Calculated properties

Formula & Symmetry & Case & Theory & Result \\
\hline
Pt5InAs & P4/mmm & - & r²SCAN+rVV10 & density 17.04 g/cm³; energy above competing phases -7 meV/atom; cohesive energy 5.59 eV/atom; states at Fermi level 0.13 per eV per atom \\
BaCo2GeAs & I4mm & - & r²SCAN & field gradient Vzz (Ba) -9.73 ×10²¹ V/m²; field gradient's asymmetry (Ba) 0.13; quadrupole coupling size (Ba) 55.5 MHz; highest NQR line (Ba) 27.8 MHz; field gradient Vzz (Co) -1.66 ×10²¹ V/m²; field gradient's asymmetry (Co) 0.64 \\
monoclinic C12H10AgN3O5 & C2, #5 & - & r²SCAN+rVV10 & energy of formation -0.14 eV/atom \\
InSb2Se4Cl & C2/m & - & r²SCAN+rVV10 & field gradient Vzz (In) -9.34 ×10²¹ V/m²; field gradient's asymmetry (In) 0.43; quadrupole coupling size (In) 174 MHz; highest NQR line (In) 28.6 MHz; field gradient Vzz (Cl) -7.82 ×10²¹ V/m²; field gradient's asymmetry (Cl) 0.66 \\
tetragonal Ga$_{2}$Pt$_{4}$Y & P4$_{2}$/mnm & - & r²SCAN & states at the Fermi level 0.32 per eV per atom \\
monoclinic AlLaZn & C2/m & - & r²SCAN & electron-phonon coupling constant λ 0.686; electrons' mean free path at 300 K 3.047 nm \\
tetragonal BaHf$_{2}$O$_{6}$Sr & I$\bar{4}$2m & - & HSE06 & electronic permittivity 4.01; refractive index 2.00; birefringence 0.016; reflectance below the gap 0.111; electronic polarisability 16.9 Å³ per formula unit \\
WFe2Ni & P4/mmm & at 5 GPa & SCAN & net moment 0.49 μB/atom \\
triclinic AgF$_{8}$H$_{2}$Sb & P$\bar{1}$ & recoil-free γ-ray resonance absorption by antimony-121 & r²SCAN+rVV10 & isomer shift against InSb (Sb) 9.90 mm/s; quadrupole coupling (Sb) 3.46 mm/s; field gradient Vzz (Sb) -7.89 ×10²¹ V/m²; field gradient's asymmetry (Sb) 0.96 \\
rhombohedral Se$_{4}$TeZn$_{5}$ & R3m & - & r²SCAN & electron Frohlich coupling 0.351; electron polaron binding 10 meV; electron polaron mass 0.13 m_e; hole Frohlich coupling 0.879; hole polaron binding 26 meV \\
Na4AgF5 & Immm & - & HSE06 & theoretical band gap 3.68 eV \\
double perovskite La$_{2}$O$_{6}$TiZn & - & - & r²SCAN & electrons per atom (filled shells, La 5d) 1.1; band centre from the valence band top (filled shells, La 5d) -2.80 eV; electrons per atom (filled shells, La 4f) 0.2; band centre from the valence band top (filled shells, La 4f) -1.81 eV; electrons per atom (filled shells, Zn 3d) 9.9; band centre from the valence band top (filled shells, Zn 3d) -4.36 eV \\
trigonal GaInSeTe & P3m1 & - & r²SCAN+rVV10 shifted to the HSE06 gap & theoretical onset above band gap 0.02 eV; onset of direct absorption at 10 per μm 2.26 eV; direct absorption at 589 nm 6.3 per μm; efficiency of an ideal solar cell 0.5 μm thick by direct absorption 15.6 % \\
hexagonal CrSb$_{2}$Zr$_{6}$ & P$\bar{6}$2m & - & r²SCAN & electrons per atom (filled shells, Zr 4d) 3.1; band centre from the Fermi level (filled shells, Zr 4d) -1.57 eV; electrons per atom (filled shells, Cr 3d) 5.0; band centre from the Fermi level (filled shells, Cr 3d) -1.89 eV; electrons per atom (filled shells, Sb 5s) 1.5; band centre from the Fermi level (filled shells, Sb 5s) -10.17 eV \\
Pt7Ni2 & P-31m & +1.6% biaxial strain in the (11-20) plane & PBEsol & density of states within about 0.2 eV of the Fermi level 1.602 states/eV per atom; spin polarisation near the Fermi level -41.85 %; largest spin moment on one atom 0.895 μB; energy relative to the unstrained cell 8.805 meV/atom; mean in-plane stress, positive in tension 6.066 GPa \\
tetragonal Al$_{2}$Co$_{3}$Ga & P4/mmm & - & HSEsol & lowest optical phonon at the zone centre (negative if imaginary) 161.1 cm⁻¹ \\